DFT results

| formula | symmetry | case | theory | result |
|---|---|---|---|---|
| PtRh₅Te₈ | F4̄3m, #216 | - | r2SCAN meta-GGA | D(E_F) with spin-orbit interaction 0.51 per eV per atom |
| MnCuAuZn | F4̄3m, #216 | Au-197 Mossbauer data | r2SCAN meta-GGA | Au quadrupole splitting 0.00 mm/s |